Simulation summary

At the PET-OMAD-S (machine-learned potential) level, β-NaGaO2 shows a volume of the unit cell (16 atoms) of 212.4 Å³ and a volume per atom of 13.28 Å³.
According to PBEsol, Zr6AuZn (space group Pm-3, no. 200) has a unit cell volume (8 atoms) of 159.8 Å³.
According to PET-OMat-S (machine-learned potential), In3AlN3As (space group P3m1, no. 156) has a volume of the unit cell of 141.0 Å³, a number of atoms in the cell of 8 and a volume per atom of 17.63 Å³.
At the rVV10 level, C18H10Te4 (space group P-1, no. 2) shows a cell volume V (Z = 1) of 413.3 Å³.
According to r2SCAN+U, Na3FeO4 (space group P2/c, no. 13) has a cell volume of 175.7 Å³ and a number of formula units Z of 2.
According to PET-MAD-S 1.6 (machine-learned potential), Ta2O5 (space group Cmmm, no. 65) has a unit cell volume of 193.0 Å³ and a number of formula units Z of 2.
At the HSE06 level, YZr2Rh (space group P4mm, no. 99) (remark: doubtful: it relaxed to a cell whose proportions differ from the given one's by over 8%) shows a cell volume of 90.71 Å³ and a number of formula units Z of 1.
At the r2SCAN+U level, paramelaconite (Cu4O3) shows a cell volume (28 atoms) of 333.2 Å³ and a volume per atom of 11.90 Å³.
According to r2SCAN+D4, ZnAlGaO4 (space group Imma) has a volume of the conventional unit cell (Z = 4) of 274.0 Å³ and a volume per atom of 9.787 Å³.
According to PET-OMAD-S (machine-learned potential), V3PtB4 (space group Pmmm) has a volume of the unit cell of 73.87 Å³ and a number of atoms in the cell of 8.
According to r2SCAN, Y4Mn7Ge6 (space group Im-3m, no. 229) has a unit cell volume of 620.5 Å³ and a number of atoms in the cell of 34.
At the r2SCAN level, Zr6CuP2 (space group P-62m, no. 189) shows a cell volume V of 170.3 Å³ and a number of formula units Z of 1.
According to PET-MAD-S 1.6 (machine-learned potential), TaNbN2 (space group Imm2) has a volume of the unit cell of 86.81 Å³ and a number of formula units Z of 2.
According to r2SCAN, RuBe2Si (space group F-43m, no. 216) has a unit cell volume of 171.0 Å³ and a number of formula units Z of 4.
At the PBEsol level, MgCd3Hg2Te6 (space group C2, no. 5) shows a volume of the unit cell of 823.4 Å³ and a number of atoms in the cell of 24.
At the r2SCAN level, Sb12SiO20 (space group I23, no. 197) shows a unit cell volume (66 atoms) of 980.1 Å³ and a volume per atom of 14.85 Å³.
According to r2SCAN, D019 Mg3Cd has a cell volume V of 170.2 Å³, a number of formula units Z of 2 and a volume per atom of 21.27 Å³.
At the r2SCAN+rVV10 level, GaHSe (space group Cm, no. 8) shows a unit cell volume of 254.8 Å³ and a number of atoms in the cell of 12.
According to HSE06, BeZn2P2 (space group I-42d, no. 122) has a cell volume V (Z = 4) of 336.6 Å³.
According to r2SCAN+rVV10, CrZn3P4 (space group P21/c) has a volume of the unit cell of 1110 Å³ and a number of formula units Z of 8.
According to SevenNet-l3i5 (machine-learned potential), KSbF6 (space group R-3) has a unit cell volume (hexagonal axes, 24 atoms) of 396.8 Å³.
At the r2SCAN level, Mg4NiPt5 (space group P4/mmm, no. 123) shows a unit cell volume of 149.9 Å³, a number of atoms in the cell of 10 and a volume per atom of 14.99 Å³.
According to PBE, RbKZn2F6 (space group Fm-3m, no. 225) has a conventional cell volume of 573.7 Å³ and a number of formula units Z of 4.
At the r2SCAN level, AgCu5 (space group P4/mmm, no. 123) shows a unit cell volume of 74.74 Å³ and a number of atoms in the cell of 6.